Simulation summary

Within GFN1-xTB (tight binding), monoclinic GaAl5As6 (space group No. 12) (remark: doubtful: it relaxed to a cell whose proportions differ from the given one's by over 8%) is found to have a cell volume (Z = 2) of 413.1 Å³ and a volume per atom of 17.21 Å³.

Within PBEsol+U, hexagonal NaCuGa2O4 (space group No. 187) is found to have a cell volume of 92.87 Å³ and a number of atoms in the cell of 8.

orthorhombic Ca3GaO (space group No. 74) was studied in r2SCAN, where its cell volume equals 433.8 Å³ and its number of formula units Z equals 4.

triclinic C2H7N3O2 (space group No. 2) was studied in HSE06+D3, where its cell volume (Z = 2) equals 217.3 Å³.